DFT results

crystal	space group	method	orbital moments (spins along c, Ni) [μB]	orbital moments (spins along a, Ni) [μB]
KNi2S2	#139	r²SCAN + SOC	0.087	0.054
AgNiPd	#129	r²SCAN + SOC	0.052	0.056